Simulation summary

Si2GeO6 in C2 / LDA / unit cell volume (18 atoms): 217.8 Å³
GaInN2 in I-42d / r2SCAN / unit cell volume: 213.1 Å³ / number of atoms in the cell: 16
AlRuHf4C2 in P-6m2 / HSE06 / unit cell volume (8 atoms): 126.8 Å³
Pt2Mn in Immm / r2SCAN (remark: not the ground state) / unit cell volume (6 atoms): 90.44 Å³ / volume per atom: 15.07 Å³
pyrochlore silver antimonate / r2SCAN / unit cell volume (80 atoms): 1091 Å³ / volume per atom: 13.64 Å³
Ni3Hf4P8 in P-4m2 / r2SCAN / unit cell volume (15 atoms): 221.5 Å³ / volume per atom: 14.77 Å³
NpPd2Si2 in I4/mmm / r2SCAN (remark: not the ground state) / unit cell volume (Z = 2): 173.3 Å³
yttrium oxycarbonate (Y2O2(CO3)) in Cmcm / r2SCAN / unit cell volume: 387.8 Å³ / number of formula units Z: 4